Simulation summary

When trigonal Ga₆N₄PAs [P3m1, #156] is calculated with r2SCAN meta-GGA, the volume of the conventional unit cell (12 atoms) is 172.2 Å³.
When hexagonal LuPdZn [P-62m, #189] is calculated with r2SCAN meta-GGA, the cell volume (9 atoms) is 167.0 Å³ and the volume per atom is 18.55 Å³.
We ran HSE06+D3 on orthorhombic PF₃ [Ama2, #40] and found that its conventional cell volume is 291.5 Å³ and its number of formula units Z is 4.
We ran r2SCAN+D4 on rhombohedral ScBr₃ [R-3, #148] and found that its volume of the unit cell (hexagonal axes, Z = 6) is 734.9 Å³ and its volume per atom is 30.62 Å³.
When rhombohedral LaPt₅ [R3m, #160] is calculated with PET-OMat-S (machine-learned potential), the conventional cell volume (hexagonal axes) is 332.5 Å³ and the number of atoms in the cell is 18.
When monoclinic FeAu₂Ag₆ [C2/m, #12] is calculated with r2SCAN meta-GGA, the cell volume is 305.2 Å³, the number of formula units Z is 2 and the volume per atom is 16.96 Å³.
When orthorhombic Y₂PdGe [Amm2, #38] is calculated with DFT (PBEsol), the volume of the unit cell is 176.9 Å³, the number of atoms in the cell is 8 and the volume per atom is 22.11 Å³.
We ran r2SCAN meta-GGA on monoclinic AuGaS₂ [Cc, #9] and found that its unit cell volume (16 atoms) is 351.0 Å³.